Simulation summary

1. Lu7YO12 (lutetium yttrium oxide) (space group I2_12_12_1): DFT-r2SCAN electron mass (along a) 0.46 m_e, electron mass (along b) 0.47 m_e, electron mass (along c) 0.47 m_e
2. AgFeMo2O8 (space group P2/c), neutral O vacancy, O-rich: r2SCAN+rVV10 formation energy 3.45 eV
3. Sc4SbAsS2 (space group R-3m), 2 + 2 superlattice: DFT-PBEsol volume 19.4 Å³/atom
4. NaMnP (space group P4/nmm), at 300 K: DFT-r2SCAN median speed (heat carriers along the best direction) 2.4 km/s, median lifetime (heat carriers along the best direction) 8.6 ps
5. Ca2Ir3CuSn4 (space group P-4m2): DFT-r2SCAN plasma frequency 3.98 eV, rms Fermi velocity 4.81 ×10⁵ m/s, resistivity times mean free path 15.8 ×10⁻¹⁶ Ω m², lowest plasma frequency 2.80 eV, highest plasma frequency 4.46 eV, resistivity times mean free path along best axis 13.0 ×10⁻¹⁶ Ω m²
6. Sm3TiSb5 (samarium titanium antimonide) (space group P6_3/mcm): r2SCAN+rVV10 (remark: metallic, and in good metals electrons carry most of the heat) bulk over shear modulus 1.91, longitudinal sound speed 3.95 km/s, transverse sound speed 2.19 km/s, mean sound speed 2.44 km/s, Debye temperature 246 K, minimum lattice thermal conductivity 0.53 W/(m K)
7. CaHfN2 (calcium hafnium nitride) (space group R-3m): DFT-HSE06 calculated least direct gap 2.34 eV
8. α-NaFeO2-type SrHfN2: r2SCAN+rVV10 density 8.63 g/cm³, cohesive energy 6.23 eV/atom
9. PdNiTe4 (space group P2/m), +2.25% shear strain between [001] and [010]: r2SCAN+D3(BJ) lowest optical phonon at the zone centre (negative if imaginary) 71.74 cm⁻¹
10. Y2MgRh4As3 (yttrium magnesium rhodium arsenide) (space group P-4m2): DFT-r2SCAN calculated band gap 0.00 eV
11. Ag2HgSiTe3Se (space group Cm): DFT-r2SCAN r2SCAN gap without the coupling 0.53 eV
12. P-4m2 AlGaAs2(100) [zincblende (110)] on I4/mmm La2O2Te(101): r2SCAN+rVV10 with HSE06 band edges valence offset (film less substrate) -1.21 eV, conduction offset (film less substrate) -2.07 eV